Computed values

r2SCAN with spin–orbit coupling run on Hg3BeSe4 (I-42m), holes (remark: The undoped crystal's own electrons and holes change the coefficient by 10 μV/K or more up to 10¹⁹ per cm³ at 600 K and up to 10¹⁹ at 900 K, and the second set's often at heavier doping and lower temperature too. Those values, of which some even have their sign reversed, hang on the gap, and on giving electrons and holes the same relaxation time. r2SCAN usually makes a gap too narrow. HSE06 gives these bands a gap of 0.71 eV) finished: maximum PF/τ at 300 K = 8.5 ×10¹⁰ W/(m K² s), maximum PF/τ at 600 K = 30 ×10¹⁰ W/(m K² s), maximum PF/τ at 900 K = 52 ×10¹⁰ W/(m K² s)
HSE06 with spin–orbit coupling run on RuGa3 (P4_2/mnm), n-type conduction finished: maximum power factor divided by relaxation time at 300 K with a Seebeck coefficient magnitude of at least 100 μV/K = 5.8 ×10¹⁰ W/(m K² s)
r2SCAN with spin–orbit coupling run on BaAg2SiTe3S (Cm), p-type carriers (remark: The undoped crystal's own electrons and holes change the coefficient by 10 μV/K or more up to 10¹⁸ per cm³ at 900 K, and the second set's often at heavier doping and lower temperature too. Those values hang on the gap, and on giving electrons and holes the same relaxation time. r2SCAN usually makes a gap too narrow. HSE06 gives these bands a gap of 1.28 eV) finished: maximum PF/τ at 300 K = 4.5 ×10¹⁰ W/(m K² s), maximum PF/τ at 600 K = 14 ×10¹⁰ W/(m K² s), maximum PF/τ at 900 K = 23 ×10¹⁰ W/(m K² s)
r2SCAN with spin–orbit coupling run on TlBa2SbO6 (Fm-3m), n-type conduction (remark: The undoped crystal's own electrons and holes change the coefficient by 10 μV/K or more up to 10¹⁹ per cm³ at 600 K and up to 10¹⁹ at 900 K, and the second set's often at heavier doping and lower temperature too. Those values hang on the gap, and on giving electrons and holes the same relaxation time. r2SCAN usually makes a gap too narrow. HSE06 gives these bands a gap of 1.10 eV) finished: maximum power factor divided by relaxation time at 900 K with a Seebeck coefficient magnitude of at least 100 μV/K = 6.0 ×10¹⁰ W/(m K² s)
HSE06 with spin–orbit coupling run on YTaO4 (P2_1/c), n-type conduction finished: maximum PF/τ at 300 K = 9.7 ×10¹⁰ W/(m K² s), maximum PF/τ at 600 K = 21 ×10¹⁰ W/(m K² s), maximum PF/τ at 900 K = 32 ×10¹⁰ W/(m K² s)
r2SCAN with spin–orbit coupling run on MgZn2WN4 (I-42m), electrons finished: maximum PF/τ at 300 K = 4.5 ×10¹⁰ W/(m K² s), maximum PF/τ at 600 K = 16 ×10¹⁰ W/(m K² s), maximum PF/τ at 900 K = 31 ×10¹⁰ W/(m K² s)
r2SCAN with spin–orbit coupling run on monoclinic BaBiO3 (C2/m), holes (remark: The undoped crystal's own electrons and holes change the coefficient by 10 μV/K or more up to 10¹⁸ per cm³ at 300 K, up to 10²⁰ at 600 K and up to 10²⁰ at 900 K, and the second set's often at heavier doping and lower temperature too. Those values, of which some even have their sign reversed, hang on the gap, and on giving electrons and holes the same relaxation time. r2SCAN usually makes a gap too narrow. HSE06 gives these bands a gap of 0.59 eV) finished: maximum PF/τ at 300 K = 29 ×10¹⁰ W/(m K² s), maximum PF/τ at 600 K = 56 ×10¹⁰ W/(m K² s), maximum PF/τ at 900 K = 75 ×10¹⁰ W/(m K² s)
HSE06 with spin–orbit coupling run on LaY3O6 (C2), n-type conduction finished: maximum PF/τ at 300 K = 3.0 ×10¹⁰ W/(m K² s), maximum PF/τ at 600 K = 8.0 ×10¹⁰ W/(m K² s), maximum PF/τ at 900 K = 13 ×10¹⁰ W/(m K² s)